DFT results

Compound	Space group	System	Functional	Remark	Result
tetragonal ordered Mg₀.₆₂₅Zn₀.₃₇₅	I4/mmm, No. 139	-	r²SCAN	-	L* 95; CIE a* 0.00; b* value -1; C* value in CIELAB color space 1
Ta2Nb5	I4/mmm	-	DFT-LDA	-	density of electronic states g(E) within roughly 0.4 eV on either side of the Fermi level 1.416 states/eV per atom
monoclinic Ca₂NbN₃	C2/c, No. 15	vacancy on the N sublattice, site 8f at 0.14 0.44 0.06	r²SCAN with HSE06 band edges	further charges may be stable	(+3/+2) triple donor level below the conduction band 1.66 eV
hexagonal TaNi₆Cu	P6̄m2, No. 187	-	r²SCAN	-	average volume per atom 11 Å3/atom
tetragonal LaY₂Pt₂	P4/mbm, No. 127	-	r²SCAN	-	Pt–Pt nearest-neighbor distance 3.03 angstrom; shortest La–Pt bond length 3.05 angstrom; shortest Y–Pt bond length 3.05 angstrom
CrV3Se6	P-1	-	r²SCAN	-	log-log slope of magnetic moment versus volume 0.52; hydrostatic bulk modulus 60.5 GPa
cubic ScPdGa₃	Pm3̄m, No. 221	-	r²SCAN	-	average volume per atom 17 Å3/atom
Fe5B2	C2/c	-	GGA-PBEsol	-	bulk elastic modulus 229 GPa
ZnAlON	Pmc21	-	r²SCAN	-	s11(0 K) 4.03 1/TPa; s22(0 K) 4.88 1/TPa; s33(0 K) 4.05 1/TPa; s12(0 K) -1.39 1/TPa; s13(0 K) -0.71 1/TPa; s23(0 K) -1.39 1/TPa
cubic Pr₅Ru₃Al₂	I2₁3, No. 199	-	r²SCAN	-	Fermi-level DOS projected onto Pr 5d orbitals (per eV per Pr atom) 0.54; Fermi-level DOS projected onto Ru 4d orbitals (per eV per Ru atom) 0.45; Fermi-level DOS projected onto Al 3p orbitals (per eV per Al atom) 0.52
orthorhombic BaPd₃AsP	Cmcm, No. 63	-	r²SCAN	-	Fermi-level DOS projected onto Ba 5d orbitals (per eV per Ba atom) 0.36; Fermi-level DOS projected onto Pd 4d orbitals (per eV per Pd atom) 0.27; Fermi-level DOS projected onto As 4s orbitals (per eV per As atom) 0.098; Fermi-level DOS projected onto As 4p orbitals (per eV per As atom) 0.35; Fermi-level DOS projected onto P 3p orbitals (per eV per P atom) 0.60
C15H10O3	Cc	-	r²SCAN+rVV10	-	formation energy per atom -0.2 eV atom⁻¹
CaBi2SnO6	R3	-	HSE06+BSE	-	electron–hole binding energy of the lowest direct excitonic state 0.413 eV; excitation energy of the lowest-lying bright excitonic state 3.897 eV; n(589 nm) with excitonic effects 2.568
HgSnS3	P21/m	neutral S vacancy	HSE06+D3	-	ΔM_tot per vacancy 0.00 μB
rhombohedral ordered Cd₀.₅Zn₀.₅S₀.₇₅Se₀.₂₅(112̄0)	R3m, No. 160	6.0 Å film	r²SCAN	-	computed direct band gap 2.289 eV
triclinic Co₂Pt₃NiAu₂	P1̄, No. 2	-	PBEsol+DMFT	-	largest long-lived d-shell local moment in the paramagnetic state 1.675 μB; highest instantaneous on-site magnetic moment of the d electrons 1.901 μB
tetragonal Fe₂Be	I4/mmm, No. 139	-	r²SCAN	-	mass per unit volume 6.45 g/cm3; energy above the convex hull of competing phases 117 meV atom⁻¹; cohesive energy 4.38 eV atom⁻¹; density of states at the Fermi level 0.61 per eV per atom
GaP/Si(001) heterointerface	-	-	r²SCAN	-	barrier height for holes going from GaP to Si -0.71 eV; barrier height for electrons going from Si to GaP 0.36 eV
cubic ScCo₄Zn	F4̄3m, No. 216	-	MS-B86bl	-	average volume per atom 13 Å3/atom
triclinic C₁₁H₁₀N₂	P1̄, No. 2	-	r²SCAN+rVV10	-	energy separation ΔE to the next valence band 0.06 eV
monoclinic La₅Ni₂Ge₅	C2/m, No. 12	-	r²SCAN	-	bulk resistivity times mean free path along the axis where the product is largest 50.1 ×10⁻¹⁶ Ω m²
rhombohedral U₂Ru₃Be	R3̄m, No. 166	-	r²SCAN	-	ε″(633 nm) 40
monoclinic K₂PbZn₂Se₄	C2/m, No. 12	-	r²SCAN+rVV10	-	number of electrons in occupied 3p states per K atom 6.0; occupied K 3p band center relative to the valence band maximum -14.17 eV; number of electrons in occupied 6s states per Pb atom 2.0; occupied Pb 6s band center relative to the valence band maximum -7.13 eV; number of electrons in occupied 6p states per Pb atom 1.7; number of electrons in occupied 3d states per Zn atom 10
non-crystalline GeO₂-WO₃-Ga₂O₃ (molar ratio 83.1:14.4:2.6)	-	-	r²SCAN	a learned potential made the glass	static dielectric constant 6.643
rosiaite-type CaSb₂O₆(101̄1)	-	-	r²SCAN	-	specific surface energy 1.1 J/m²
cubic Sr₂InVO₆	Fm3̄m, No. 225	-	r²SCAN	-	EFG tensor eigenvalue Vzz for Sr 0.00 ×10²¹ V/m²; EFG tensor eigenvalue Vzz for In 0.00 ×10²¹ V/m²; EFG tensor eigenvalue Vzz for V 0.00 ×10²¹ V/m²; EFG tensor eigenvalue Vzz for O 4.97 ×10²¹ V/m²; EFG asymmetry parameter η at the O site 0.00; O NQCC (absolute value) 3.08 MHz
orthorhombic RbHPo	Amm2, No. 38	-	r²SCAN	-	average volume per atom 34 Å3/atom
orthorhombic La₂IrGa₃	Fmmm, No. 69	-	r²SCAN	-	L* 71; CIE a* 7; b* value -3; C* value in CIELAB color space 7
Zr3Ti2Ge3	P63/mcm	-	r²SCAN	-	interband ε2 averaged over 800–2500 nm 27
normal spinel MgAl₂O₄	-	-	an optimally tuned hybrid	-	computed VBM–CBM gap 9.0 eV
monoclinic Y₂CuPdO₆	P2₁/c, No. 14	-	r²SCAN+U	-	Curie temp. 16 K; magnetic transition temperature (MFA) 20 K; asymptotic Curie temperature 20 K; spin-wave bandwidth 18 meV; spin wave stiffness D 78 meV Å²; exchange constant A 0.27 pJ/m
NiAs-type MgSe	P6₃/mmc, No. 194	at 600 K	r²SCAN	-	phonon thermal conductivity in the a direction inside one 100 nm grain 1.9 W/m·K; lattice thermal conductivity along the b axis within a single 100 nm grain 1.9 W/m·K; c-axis κph within one 100 nm crystallite 2.5 W/m·K